Compound	Symmetry	System	Functional	Remark	Highest optical phonon frequency at Γ [1/cm]
Y4Cu4O4SSe3	P4mm	-	r2SCAN	without LO-TO splitting	605
KNa2Au3SbP	R3m	-	PET-OMat-S+D3(BJ) (machine-learned potential)	without LO-TO splitting	332
ordered Hg0.4Mg0.6Te	R3m	-	PET-MAD-S 1.6 (machine-learned potential)	without LO-TO splitting	277
TiPoO4	P2/c	-	r2SCANh	without LO-TO splitting	708
ordered SnS0.4Se0.6	R-3m	-	r2SCAN	without LO-TO splitting	218
ZrGa2	P6/mmm	+1.5% shear strain between [0001] and [11-20]	r2SCAN	without LO-TO splitting	298
Nb3Au2	I4/mmm	+1.5% uniaxial strain along [100]	r2SCAN	without LO-TO splitting	246
SnSi3	Pmmn	-	HSE06	without LO-TO splitting	506
Ba4Co3NbO12	P1	-	r2SCAN+U	without LO-TO splitting	789
ordered In0.6Al0.4P0.4Sb0.6	R3m	on the lattice of In3Ga2P2Sb3	PBEsol	without LO-TO splitting	332
In2Ga3AsBi4	Imm2	-	PET-OMat-S (machine-learned potential)	without LO-TO splitting	187
BiGaO2S	P4mm	-	r2SCAN	without LO-TO splitting	519
wolframite-type ScTaO4	P2/c	-0.75% biaxial strain in the (010) plane	SevenNet-0 (machine-learned potential)	without LO-TO splitting	793
Sn8PbSi	I-4	on the lattice of Sn8GeSi	r2SCAN	without LO-TO splitting	339
Hg3S2Te	I-4m2	-	PET-OMat-S (machine-learned potential)	without LO-TO splitting	227
Ba2NF	R-3m	-	PBEsol	without LO-TO splitting	388